Computed values

Ta2V3Cr in No. 166 / r2SCAN / magnetic moment per atom 0.0 μB/atom
Ra2SrPaO6 in No. 12 / r2SCAN / magnetic moment per atom 0.1 μB/atom
K2Pb2O3 in No. 199 / r2SCAN+rVV10 / magnetic moment per atom 0.0 μB/atom
InGaO3 II / HSE06 / magnetic moment per atom 0.0 μB/atom
EuIr2Si2 in No. 139 / LAK / magnetic moment per atom 1.4 μB/atom
Cu3CrTe2S2 in Cmm2 / r2SCAN / magnetic moment per atom 0.0 μB/atom
ZnMo2O7 in No. 2 / r2SCAN / magnetic moment per atom 0.0 μB/atom
MnFe3Co2 (010) surface in No. 65, film 6.0 angstroms in thickness / PBEsol+SOC / magnetic moment per atom 2.0 μB/atom